First-principles data

LiIrTe$_{2}$ (#164)
functional: LDA
remark: without LO-TO splitting
highest zone-center phonon frequency: 329 cm⁻¹

Ta4CN3 (Pm-3m), (100) surface
functional: r2SCAN
surface energy: 1.25 J/m²

Y$_{3}$Ga$_{5}$Al$_{6}$ (#59)
functional: r2SCAN
formation energy: -0.46 eV per atom

CaTi$_{2}$O$_{5}$ (#59)
functional: r2SCAN
electron density of states mass: 2.1 m_e
effective density of conduction states at 300 K: 7.8e+19 per cm³
distance to the next conduction band: 0.34 eV
hole mass: 3.3 m_e
hole density of states mass: 5.0 m_e
effective density of valence states at 300 K: 2.8e+20 per cm³

CdZn$_{4}$Se$_{4}$Te (#160), P = 1 GPa
functional: PBEsol
lowest optical phonon at the zone centre (negative if imaginary): 23.19 cm⁻¹

BiThNTe$_{2}$ (#129)
functional: HSE06
theoretical band gap: 0.66 eV

HfZr3CN3 (Pm-3m)
functional: BEEF-vdW
volume: 12.3 Å³ per atom

orthorhombic lanthanum gallium oxide, La vacancy (V$_{La}$) diffusion, ion charge: 3, path: the easiest
functional: r²SCAN on a learned potential's paths
migration barrier: 3.52 eV

Mg$_{2}$Pd$_{3}$Sb (#164)
functional: Meep, on r²SCAN
wire-grid extinction ratio at 365 nm: 21.3 dB
wire-grid transmittance at 365 nm: 64 %

(11$\bar{2}$0) HfTiPd$_{4}$Al$_{2}$ surface (#187), 4.2 Å thick film
functional: HISS
remark: doubtful: it includes the strain energy of another functional's geometry
surface energy: 1.87 J/m²

ZrAuGa (P63mc)
functional: PET-OMat-S (machine-learned potential)
shear modulus (Hill average): 57.38 GPa
Young's modulus (Hill average): 148.1 GPa
elastic constant C11: 211.9 GPa
elastic constant C12: 105.6 GPa
elastic constant C13: 72.44 GPa
elastic constant C33: 156.6 GPa

Sc2TiO5 (C2/m)
functional: r²SCAN+U
volume: 12.3 Å³ per atom